Computed values

Cr5Ir (P4/mmm) by PBEsol => total magnetic moment 0.44 μB per formula unit